Simulation summary

r2SCAN+rVV10 run on tetragonal Zn2GeSe4 (space group P-42m, tetragonal) finished: binding of the holes' large polaron = 25.3 meV, mean energy of the longitudinal polar phonons = 27 meV, static permittivity behind the polarons = 10.2